| Compound | Symmetry | Method | Remark | Result |
|---|---|---|---|---|
| ZnAgMg₆ | I4/mmm | r²SCAN | - | Re ε_r at 633 nm wavelength -32; optical dielectric constant (imaginary part, 633 nm) 16 |
| Se₂S | P2₁ | r²SCAN+rVV10 | - | energy above the ground-state hull 41 meV per atom; cohesive energy E_c 2.79 eV atom⁻¹; mass per unit volume 3.93 g cm⁻³ |
| Mn5Si3-type Ti₅Si₃ (101̄0)/bixbyite Dy₂O₃ (110) | - | r²SCAN+rVV10 with HSE06 band edges | this method failed a lab check: a barrier's change between two metals on one substrate; 4f levels left out | φ_Bn 0.81 eV; φ_Bp 4.68 eV |
| SnZr₃P | Cmcm | r²SCAN | - | ω_p 2.82 eV; square root of the mean-square Fermi velocity 3.29 ×10⁵ m/s; ρλ 21.8 ×10⁻¹⁶ Ω m²; minimum plasma energy ħω_p 2.28 eV; ω_p,max 3.46 eV; ρ_0λ along the best axis 15.3 ×10⁻¹⁶ Ω m² |